DFT results

Calculations on K2CuV2O8 (P21) with r²SCAN+U yield a unit cell volume of 423.0 Å³, a number of formula units Z of 2 and a volume per atom of 16.27 Å³.
With r²SCAN+U, we obtain for CoCrO3 (cobalt chromium oxide) (R-3) a cell volume (hexagonal axes) of 273.3 Å³ and a number of atoms in the cell of 30.
Calculations on WAlCu (I4mm) with r²SCAN+rVV10 yield a unit cell volume of 82.75 Å³ and a number of atoms in the cell of 6.
Calculations on intermetallic W4MoAl (P4/mmm) with r2SCAN yield a unit cell volume (6 atoms) of 93.82 Å³.
With r²SCAN0, we obtain for double perovskite strontium aluminum niobate a cell volume V (40 atoms) of 463.6 Å³.
Calculations on KTaF6 (R-3) with rev-vdW-DF2 yield a volume of the conventional unit cell (hexagonal axes) of 563.7 Å³ and a number of formula units Z of 3.
With PBEsol, we obtain for CoNi3Ag2Sb8 (cobalt nickel silver antimonide) (Cm) a conventional cell volume (Z = 2) of 578.0 Å³ and a volume per atom of 20.64 Å³.
Calculations on HfY2GeO7 (Cm) with PBE yield a unit cell volume of 564.8 Å³, a number of formula units Z of 4 and a volume per atom of 12.84 Å³.
Calculations on MgZnCd2Te4 (magnesium zinc cadmium telluride) (Cm) with PET-MAD-S 1.6 (machine-learned potential) yield a unit-cell volume of 528.1 Å³ and a number of formula units Z of 2.
Calculations on CoCa2Te4O10Cl2 (P-1) with r²SCAN+U yield a volume of the unit cell of 317.9 Å³ and a number of formula units Z of 1.
Calculations on CaPbSe2 (calcium lead selenide) (Cmmm) with PET-MAD-S 1.6 (machine-learned potential) yield a volume of the conventional unit cell of 224.2 Å³ and a number of atoms in the cell of 8.
With r2SCAN, we obtain for Ba4CuAu3As4 (barium copper gold arsenide) (Imm2) a unit-cell volume of 647.5 Å³, a number of formula units Z of 2 and a volume per atom of 26.98 Å³.
With r2SCAN, we obtain for intermetallic Hf2MnInPb2 (P4/mmm) a unit cell volume (Z = 1) of 147.6 Å³.
Calculations on PbSb2Te4 (R-3m) with LDA yield a volume of the conventional unit cell (hexagonal axes) of 663.1 Å³ and a number of formula units Z of 3.
Calculations on Ti4CrWAl4 (P4/m) with r2SCAN yield a cell volume of 163.9 Å³ and a number of atoms in the cell of 10.
Calculations on Au3CuY3CaSi4 (Cmcm) with r2SCAN yield a unit-cell volume (48 atoms) of 979.7 Å³ and a volume per atom of 20.41 Å³.
Calculations on perovskite potassium nickel trifluoride with PBEsol yield a unit-cell volume of 63.00 Å³ and a number of atoms in the cell of 5.
With r2SCAN, we obtain for RaSiO3 (P63/mmc) a unit cell volume of 136.7 Å³, a number of atoms in the cell of 10 and a volume per atom of 13.67 Å³.
With r²SCAN+D3(BJ), we obtain for copper monoselenide (P4/nmm) a conventional cell volume (Z = 2) of 74.39 Å³.
With r²SCAN+rVV10, we obtain for TlBa2LaSe4 (thallium barium lanthanum selenide) (P2/m) a volume of the unit cell (8 atoms) of 267.3 Å³ and a volume per atom of 33.41 Å³.
Calculations on TlInAl2Po4 (P4/mcc) with r2SCAN yield a conventional cell volume (16 atoms) of 538.1 Å³ and a volume per atom of 33.63 Å³.
With PET-OMAD-S (machine-learned potential), we obtain for CuAg3Ge2S6 (P1) a unit cell volume (12 atoms) of 247.0 Å³ and a volume per atom of 20.58 Å³.
Calculations on CoVSe4 (cobalt vanadium selenide) (Cmmm) with PW91 yield a cell volume (12 atoms) of 235.9 Å³ and a volume per atom of 19.66 Å³.
Calculations on MgCdTe2 (magnesium cadmium telluride) (P-4m2) with r²SCAN+rVV10 yield a unit cell volume of 136.0 Å³ and a number of atoms in the cell of 4.